1. BeMnAlO4 (P2_1): r2SCAN+U volume of the conventional unit cell 246.1 Å³, number of atoms in the cell 28, volume per atom 8.790 Å³
2. RbBiTe2 (R-3m): vdW-DF2 volume of the conventional unit cell (hexagonal axes, Z = 3) 518.8 Å³
3. Zn2Y2Cu2As3P (Cm): PET-OMAD-S (machine-learned potential) volume of the conventional unit cell (20 atoms) 369.4 Å³
4. Ti3Ir3GeSi2 (P-62m): DFT-PBE volume of the conventional unit cell (9 atoms) 134.7 Å³
5. SrO3 (Aea2): DFT-HSE06 volume of the conventional unit cell 231.8 Å³, number of atoms in the cell 16
6. SnO (P6_3mc): rVV10 volume of the conventional unit cell 82.65 Å³, number of formula units Z 2
7. CuGe2 (Fm-3m): DFT-r2SCAN volume of the conventional unit cell 202.9 Å³, number of atoms in the cell 12
8. GaAlP2 (P3m1): DFT-PBEsol volume of the conventional unit cell 81.18 Å³, number of formula units Z 1
9. SrPbSn2Se4 (P2/m): r2SCAN+rVV10 volume of the conventional unit cell 227.8 Å³, number of atoms in the cell 8
10. In2SnN (P6_3/mmc): DFT-r2SCAN volume of the conventional unit cell 160.5 Å³, number of formula units Z 2, volume per atom 20.06 Å³
11. TiSiTe (P4/nmm): r2SCAN+D4 volume of the conventional unit cell (Z = 2) 121.8 Å³
12. SiGe (Imm2): DFT (LDA) volume of the conventional unit cell 247.2 Å³, number of formula units Z 6
13. CsCuCdS2 (Cmme): LDA+U volume of the conventional unit cell (Z = 4) 490.9 Å³, volume per atom 24.55 Å³
14. SrPtAl3 (Fmm2): PET-OMAD-S (machine-learned potential) volume of the conventional unit cell (Z = 4) 408.8 Å³
15. Pt6Zn2N (Fm-3m): DFT-PBEsol volume of the conventional unit cell 509.9 Å³, number of formula units Z 4
16. beta-Ga2O3 (C2/m): r2SCAN+rVV10 volume of the conventional unit cell 208.4 Å³, number of formula units Z 4